With HSE06, we obtain for As$_2$Ge$_2$Se$_5$ in P$\bar{3}$m1 a calculated energy band gap of 0.71 eV. With r2SCAN+rVV10, we obtain for ordered Li$_2$Br$_{1.5}$Cl$_{1.5}$O$_3$ in Pm a ΔE$_f$ of -0.80 eV per atom. With r2SCAN+rVV10, we obtain for Br$_3$KV in Pnma a highest magnetic moment on any atom of 2.48 μB, a net magnetization of 0.00 T and a ferromagnetic stabilization energy relative to the lowest competing magnetic order of -100.1 meV per magnetic atom. Calculations on HoRhSi in I41md with r2SCAN yield a V/N of 19.4 Å3/atom. Calculations on Al$_2$As$_2$InN in I$\bar{4}$m2 with PBEsol yield a frequency of the lowest Γ-point optical mode (negative values denote imaginary frequencies) of 53.48 1/cm. Calculations on Ga$_4$In$_{33}$Rh$_5$Zn$_2$ in P4 with r2SCAN yield a ΔE$_f$ of -0.15 eV per atom. With r2SCAN+rVV10 with independent particles and HSE06's gap, where absorption reaches 1 per μm, we obtain for NaCuS in Pnma an absorption onset (α = 1 μm⁻¹) of 1.85 eV. Calculations on Mg$_5$Mn$_2$O$_7$ in I4/mmm (double counting: following, kelvin: 600) with PBEsol+DMFT at 600 K, paramagnetic yield a paramagnetic bandgap E$_g$ calculated with DMFT of 3.5 eV, a largest long-time local moment (z component, paramagnetic DMFT) of 4.8 μB and a maximum DMFT instantaneous local moment √⟨m_z²⟩ of 4.84 μB. With r2SCAN+rVV10, we obtain for ordered Cs$_{0.5}$K$_{0.5}$Au in Fm$\bar{3}$m a magnetic moment of 0.00 μB per atom. With r2SCAN+rVV10, we obtain for Au$_2$CsCuS$_2$ in C2/m a theoretical density of 6.68 g/cm^3, a formation energy with respect to competing phases of 10 meV/atom and an energy of cohesion of 3.67 eV per atom. With r2SCAN+rVV10, we obtain for ordered TlI$_{0.5}$Br$_{0.5}$ in Fm$\bar{3}$m a magnetic moment of 0.00 μB per atom. Calculations on Tl2CoI4 in P21 with r2SCAN+U yield a highest magnetic moment on any atom of 2.59 μB, a net magnetization of 0.00 T and a ferromagnetic stabilization energy relative to the lowest competing magnetic order of -1 meV per magnetic atom.